Simulation summary

According to r2SCAN+rVV10, Ag2AuAsSe4 (space group I-4, #82) has a states at the Fermi level of 0.015 per eV per atom. According to r²SCAN, Fe3Ni6Zn (space group P2_1/m, #11) has a states at the Fermi level of 0.59 per eV per atom. At the r²SCAN level, Co3Pt (space group I4/mmm) shows a states at the Fermi level of 0.86 per eV per atom. At the r²SCAN level, Cu2PdAlSe4 (space group I-42m, #121) shows a states at the Fermi level of 0.57 per eV per atom. According to r²SCAN, LaCo3Ni2 (space group P6/mmm) has a states at the Fermi level of 0.90 per eV per atom. At the r²SCAN level, La2MgRh3Ga4 (space group P-4m2, #115) shows a states at the Fermi level of 0.72 per eV per atom. According to r²SCAN, VMo3 (space group Fm-3m, #225) has a states at the Fermi level of 0.50 per eV per atom. According to r²SCAN, Hf2AsN (space group R3m) has a states at the Fermi level of 0.068 per eV per atom. At the r²SCAN level, RhPt2Cu (space group P4/mmm, #123) shows a states at the Fermi level of 0.79 per eV per atom. At the r²SCAN level, γ-brass Pt2Zn11 shows a states at the Fermi level of 0.11 per eV per atom. According to r²SCAN, Ca2Co2CP2 (space group C2/m) has a states at the Fermi level of 0.38 per eV per atom. At the r²SCAN level, SrNi2Ga5 (space group Immm, #71) shows a states at the Fermi level of 0.26 per eV per atom. According to r²SCAN, Mn2CrSe3S (space group Cm, #8) has a states at the Fermi level of 0.25 per eV per atom. According to r²SCAN, PdPt5Bi (space group P4/mmm) has a states at the Fermi level of 0.87 per eV per atom. At the r²SCAN level, CaZr3N4 (space group P6_3/mmc, #194) shows a states at the Fermi level of 0.21 per eV per atom. According to r²SCAN, Y3Ag8 (space group C2/m, #12) has a states at the Fermi level of 0.52 per eV per atom. At the r²SCAN level, ScTi2TaN4 (space group P2/m) shows a states at the Fermi level of 0.38 per eV per atom. At the r²SCAN level, BaScNi4P4 (space group P4/mmm, #123) shows a states at the Fermi level of 0.56 per eV per atom. At the r²SCAN level, YbPdIn2 (space group Cmcm, #63) shows a states at the Fermi level of 0.73 per eV per atom. At the r²SCAN level, SrGa4Sn2 (space group C2/c, #15) shows a states at the Fermi level of 0.23 per eV per atom. At the r²SCAN level, YScAs (space group I4/mmm, #139) shows a states at the Fermi level of 0.87 per eV per atom. According to r²SCAN, CrFe2Co (space group P4/mmm, #123) has a states at the Fermi level of 0.63 per eV per atom. At the r²SCAN level, Ca3Ga4Al7 (space group C2/m) shows a states at the Fermi level of 0.24 per eV per atom. At the r²SCAN level, La6CoZn2 (space group P-62m, #189) shows a states at the Fermi level of 1.15 per eV per atom. At the r²SCAN level, TiNi3Pt4 (space group I4/mmm) shows a states at the Fermi level of 0.96 per eV per atom. At the r²SCAN level, Mg2Ag6In (space group P4_2/mnm, #136) shows a states at the Fermi level of 0.28 per eV per atom. At the r²SCAN level, Sc2Ru3Ga2 (space group C2/m) shows a states at the Fermi level of 0.26 per eV per atom. According to r²SCAN, La3Mn4Sn4 (space group Immm, #71) has a states at the Fermi level of 0.49 per eV per atom. At the r²SCAN level, SrMg2GeSi (space group I4mm, #107) shows a states at the Fermi level of 0.22 per eV per atom. According to r²SCAN, Hf3RuCu2 (space group P4/mmm) has a states at the Fermi level of 0.60 per eV per atom. According to r²SCAN, YW2Si2 (space group I4/mmm, #139) has a states at the Fermi level of 0.67 per eV per atom. At the r2SCAN+U+rVV10 level, Ni(O2)Cl (space group P-1, #2) shows a states at the Fermi level of 0.36 per eV per atom.